Simulation summary

With r2SCAN with HSE06 band edges, we obtain for C_O in Li4 O5 W1 in P-1 (most favourable growth environment for this defect, position 2i, (x, y, z) = (0.37, 0.18, 0.96)) (remark: further charges may be stable) a formation energy E_f of the defect with charge -2 for a Fermi level at the top of the valence band of 10.37 eV.
Calculations on interstitial O in Ga3AlO6 in P-1 (in the growth that favours it most) with r2SCAN with HSE06 band edges (remark: further charges may be stable) yield a formation energy E_f of the defect with charge +1 for a Fermi level at the top of the valence band of 2.08 eV, a formation energy E_f of the defect with charge 0 for a Fermi level at the top of the valence band of 3.39 eV, a formation energy E_f of the defect with charge -1 for a Fermi level at the top of the valence band of 6.62 eV and a formation energy E_f of the defect with charge -2 for a Fermi level at the top of the valence band of 9.75 eV.